Computed values

Ca3ScNP2 (Immm) by HSEsol => calculated band-gap energy 1.05 eV
MgZn17In (R3m) by r2SCAN meta-GGA => ħω_p 6.00 eV, √⟨v_F²⟩ 8.40 ×10⁵ m/s, λ × ρ0 12.4 ×10⁻¹⁶ Ω m², ωp,min 5.88 eV, maximum plasma energy ħω_p 6.06 eV, resistivity × MFP along the best axis 12.3 ×10⁻¹⁶ Ω m²
BaTbNpO6 (P-31c) by r2SCAN meta-GGA (remark: 4f levels left out) => hull distance 96 meV/atom, mass density 6.53 g/cm^3
InAs0.5625P0.4375/GaAs0.375Sb0.625 on InP(001) by HSE06+SOC => conduction band offset ΔEc (positive if lower in the first layer) 0.467 eV, valence band offset ΔEv (positive if lower in the second layer) -0.586 eV, calculated band gap Eg of the first layer 0.767 eV, calculated band gap Eg of the second layer 0.648 eV
AuSH (Aem2) by r²SCAN+rVV10 => effective mass of electrons 0.51 m_e
D022 TiAl3, spin-orbit: if heavy by isotropic Eliashberg theory in r²SCAN => isotropic Migdal–Eliashberg critical temperature 0.0 K
SnN2F2 (Cm) by r²SCAN+rVV10 => single-crystal elastic constant C46 1.2 GPa
Mn3Ga2Ge (Amm2) by r2SCAN meta-GGA (remark: the magnetic order is undecided) => net magnetization 0.00 μB per atom
CrFe2Pt (P4/mmm) by r2SCAN meta-GGA => net magnetization 0.48 μB per atom
Ru7Ir (Cmm2) by DFT (PBEsol) => lowest ω_opt(Γ) (< 0 if imaginary) 135.1 1/cm, electron-phonon coupling strength λ 0.414, electron mean free path at 300 K 8.237 nm
MgTa2O6 (Pbcn), native Ta interstitial by HSE06 hybrid DFT (remark: further charges may be stable) => transition level ε(3−/2−) measured from the VBM 5.22 eV, transition level ε(3−/2−) measured down from the CBM 0.53 eV
FeSnSi (I4/mmm) by HSE06 hybrid DFT (remark: doubtful) => enthalpy of formation 0.13 eV per atom
MgCdSTe (Pmm2) by DFT (PBEsol) => mean atomic volume 28.3 Å3/atom
Na2Bi(CO3)(PO4) (P21/m) by r2SCAN meta-GGA => hull distance 12 meV/atom, cohesion energy 4.93 eV per atom, mass density 3.98 g/cm^3, formation energy per atom including spin-orbit coupling -1.948 eV per atom
M'-type GdTaO4 by rev-vdW-DF2+U => maximum spin magnetic moment on a single atom 6.842 μB
Ta2NbC3 (Immm), (105) surface by r2SCAN meta-GGA => γ_surf 2.08 J/m²
FrRu2O8 (R-3m) by HSE06 hybrid DFT => calculated Eg (one spin channel) 3.79 eV
BaP3 (C2/m), biaxial ε∥ = +3%, (100) plane by r²SCAN50 => calculated min. direct gap 3.371 eV
SrLaAsS (R3m) by r²SCAN and r²SCAN+rVV10 => electronic dielectric constant 7.63, lattice contribution to the permittivity ε_latt 11.6, refractive index n 2.76, optical birefringence 0.239, sub-bandgap reflectance 0.219, electronic part of the polarisability (αel) 18.9 Å³ per formula unit
Ac2CuCoO6 (C2/m) by r²SCAN+U => distance between the nearest cobalt and oxygen atoms 1.89 Å, distance between the nearest copper and oxygen atoms 1.98 Å, distance between the nearest actinium and oxygen atoms 2.68 Å
Y6P5Se (C2/m) by r2SCAN meta-GGA => average interband contribution to Im(ε) in the 800–2500 nm range 0.11
MnB4 (P21/c) by MS2 => enthalpy of formation -0.23 eV per atom
Sb4B3N3Te3 (P3) by HSE06 hybrid DFT => calculated minimum direct band gap 0.35 eV
NaInBr4 (P212121) by r²SCAN+rVV10 => rms displacement of Br along the a axis at 298 K 0.178 Å, RMS atomic displacement (Br, b axis, 298 K) 0.183 Å, rms displacement of Br along c at 298 K 0.188 Å